Simulation summary

- In3GaO6 (Ia-3): evGW0 calculated band gap 3.29 eV
- NbAlO<sub>4</sub> (Cmmm): HSE06 calculated band gap 2.92 eV
- RbNa₂PuI₆ (#146): r2SCAN+U calculated band gap 1.78 eV
- ordered Ba<sub>0.25</sub>Sr<sub>0.75</sub>O<sub>2</sub> (Fmmm): evGW0@PBEsol calculated band gap 5.20 eV
- Sr2Ge3Al (P-6m2): HISS calculated band gap 0.00 eV
- Ir<sub>4</sub>Zr<sub>4</sub>Si<sub>3</sub>Ge (Pm), under uniaxial strain of -3% in the [100] direction: HSE06 calculated band gap 0.00 eV
- ZnFe<sub>4</sub>V<sub>5</sub> (P4/mmm): r2SCAN calculated band gap 0.00 eV
- HgAsO<sub>3</sub> (P-31m): HSE06 calculated band gap 2.54 eV
- Sn<sub>3</sub>Al<sub>3</sub>Pd<sub>8</sub>Hf<sub>6</sub> (P-4m2): r2SCAN calculated band gap 0.00 eV
- Nb<sub>2</sub>SbO<sub>6</sub> (C2/c): r2SCAN calculated band gap 0.00 eV
- MoZn<sub>3</sub>O<sub>6</sub> (R3), (0001) plane strained biaxially by -1%: RS-DDH calculated band gap 3.38 eV
- V2WSiGe5 (P1): HSE06 calculated band gap 0.00 eV
- ZrCaTlF<sub>7</sub> (Cmcm): an optimally tuned hybrid with spin-orbit coupling calculated band gap 8.97 eV
- Li3Sc2Ni2Zn3Sb5 (Imm2): HSE06 calculated band gap 0.33 eV
- Cr<sub>3</sub>ScMg<sub>2</sub>S<sub>8</sub> (R-3m): HSE06 calculated band gap 2.63 eV
- Nb<sub>2</sub>CSe<sub>2</sub> (P-3m1): LDA calculated band gap 0.00 eV